Simulation summary

1. CsK2Sb (Fm-3m): r2SCAN+rVV10 phonon entropy S<sub>ph</sub>(50 K) 50.4 J/(mol K), phonon entropy S<sub>ph</sub>(100 K) 104.4 J/(mol K), phonon entropy S<sub>ph</sub>(200 K) 169.2 J/(mol K), phonon entropy S<sub>ph</sub>(298 K) 208.4 J/(mol K), phonon entropy S<sub>ph</sub>(600 K) 277.6 J/(mol K), phonon entropy S<sub>ph</sub>(1000 K) 328.4 J/(mol K)
2. ScY<sub>3</sub>O<sub>6</sub> (R-3): r²SCAN phonon entropy S<sub>ph</sub>(50 K) 8 J/(mol K), phonon entropy S<sub>ph</sub>(100 K) 37 J/(mol K), phonon entropy S<sub>ph</sub>(200 K) 117 J/(mol K), phonon entropy S<sub>ph</sub>(298 K) 189 J/(mol K), phonon entropy S<sub>ph</sub>(600 K) 342 J/(mol K), phonon entropy S<sub>ph</sub>(1000 K) 465 J/(mol K)
3. CsCu3S2 (P-3m1): r2SCAN+rVV10 phonon entropy S<sub>ph</sub>(50 K) 45.6 J/(mol K), phonon entropy S<sub>ph</sub>(100 K) 101.4 J/(mol K), phonon entropy S<sub>ph</sub>(200 K) 180.0 J/(mol K), phonon entropy S<sub>ph</sub>(298 K) 233.4 J/(mol K), phonon entropy S<sub>ph</sub>(600 K) 333.6 J/(mol K), phonon entropy S<sub>ph</sub>(1000 K) 409.2 J/(mol K)
4. Mn<sub>2</sub>RbCs<sub>2</sub>F<sub>7</sub> (I4/mmm): r2SCAN+U phonon entropy S<sub>ph</sub>(50 K) 48 J/(mol K), phonon entropy S<sub>ph</sub>(100 K) 142 J/(mol K), phonon entropy S<sub>ph</sub>(200 K) 295 J/(mol K), phonon entropy S<sub>ph</sub>(298 K) 402 J/(mol K), phonon entropy S<sub>ph</sub>(600 K) 602 J/(mol K), phonon entropy S<sub>ph</sub>(1000 K) 754 J/(mol K)
5. AgNa<sub>2</sub>Sb (Cmcm): r2SCAN+rVV10 phonon entropy S<sub>ph</sub>(50 K) 28.8 J/(mol K), phonon entropy S<sub>ph</sub>(100 K) 72.8 J/(mol K), phonon entropy S<sub>ph</sub>(200 K) 133.2 J/(mol K), phonon entropy S<sub>ph</sub>(298 K) 171.6 J/(mol K), phonon entropy S<sub>ph</sub>(600 K) 240.0 J/(mol K), phonon entropy S<sub>ph</sub>(1000 K) 290.8 J/(mol K)
6. MnLa<sub>2</sub>BaSe<sub>5</sub> (I4/mcm): r2SCAN+rVV10 phonon entropy S<sub>ph</sub>(50 K) 63.0 J/(mol K), phonon entropy S<sub>ph</sub>(100 K) 162.0 J/(mol K), phonon entropy S<sub>ph</sub>(200 K) 296.1 J/(mol K), phonon entropy S<sub>ph</sub>(298 K) 380.7 J/(mol K), phonon entropy S<sub>ph</sub>(600 K) 535.5 J/(mol K), phonon entropy S<sub>ph</sub>(1000 K) 648.9 J/(mol K)
7. SnAgTeO<sub>6</sub> (C2/c): r²SCAN phonon entropy S<sub>ph</sub>(50 K) 14.4 J/(mol K), phonon entropy S<sub>ph</sub>(100 K) 48.6 J/(mol K), phonon entropy S<sub>ph</sub>(200 K) 117.0 J/(mol K), phonon entropy S<sub>ph</sub>(298 K) 177.3 J/(mol K), phonon entropy S<sub>ph</sub>(600 K) 309.6 J/(mol K), phonon entropy S<sub>ph</sub>(1000 K) 418.5 J/(mol K)
8. TiSrBaO<sub>4</sub> (I4mm): r²SCAN phonon entropy S<sub>ph</sub>(50 K) 13.3 J/(mol K), phonon entropy S<sub>ph</sub>(100 K) 47.6 J/(mol K), phonon entropy S<sub>ph</sub>(200 K) 115.5 J/(mol K), phonon entropy S<sub>ph</sub>(298 K) 169.4 J/(mol K), phonon entropy S<sub>ph</sub>(600 K) 280.0 J/(mol K), phonon entropy S<sub>ph</sub>(1000 K) 366.1 J/(mol K); vs lab value: TiSrBaO4 (phase not stated): standard entropy 191.6 J/(mol K)
9. NbP (niobium phosphide) (I4<sub>1</sub>md): r²SCAN phonon entropy S<sub>ph</sub>(50 K) 1.2 J/(mol K), phonon entropy S<sub>ph</sub>(100 K) 8.2 J/(mol K), phonon entropy S<sub>ph</sub>(200 K) 27.2 J/(mol K), phonon entropy S<sub>ph</sub>(298 K) 43.0 J/(mol K), phonon entropy S<sub>ph</sub>(600 K) 75.2 J/(mol K), phonon entropy S<sub>ph</sub>(1000 K) 100.0 J/(mol K)
10. honeycomb layered Co<sub>2</sub>Na<sub>3</sub>SbO<sub>6</sub>: r2SCAN+U phonon entropy S<sub>ph</sub>(50 K) 8 J/(mol K), phonon entropy S<sub>ph</sub>(100 K) 48 J/(mol K), phonon entropy S<sub>ph</sub>(200 K) 148 J/(mol K), phonon entropy S<sub>ph</sub>(298 K) 235 J/(mol K), phonon entropy S<sub>ph</sub>(600 K) 421 J/(mol K), phonon entropy S<sub>ph</sub>(1000 K) 569 J/(mol K)
11. β-CuNa<sub>2</sub>P<sub>2</sub>O<sub>7</sub>: r²SCAN phonon entropy S<sub>ph</sub>(50 K) 17 J/(mol K), phonon entropy S<sub>ph</sub>(100 K) 59 J/(mol K), phonon entropy S<sub>ph</sub>(200 K) 146 J/(mol K), phonon entropy S<sub>ph</sub>(298 K) 220 J/(mol K), phonon entropy S<sub>ph</sub>(600 K) 384 J/(mol K), phonon entropy S<sub>ph</sub>(1000 K) 524 J/(mol K)
12. In<sub>2</sub>NiSe<sub>4</sub> (P1): r2SCAN+rVV10 phonon entropy S<sub>ph</sub>(50 K) 44.8 J/(mol K), phonon entropy S<sub>ph</sub>(100 K) 110.6 J/(mol K), phonon entropy S<sub>ph</sub>(200 K) 209.3 J/(mol K), phonon entropy S<sub>ph</sub>(298 K) 274.4 J/(mol K), phonon entropy S<sub>ph</sub>(600 K) 392.7 J/(mol K), phonon entropy S<sub>ph</sub>(1000 K) 481.6 J/(mol K)